First-principles data

| Crystal | Space group | Method | Surface energy γ [J/m²] | Ionization potential of the surface [eV] |
|---|---|---|---|---|
| La2O3 | C2/m | r2SCAN, for its lowest face | 0.17 | 4.80 |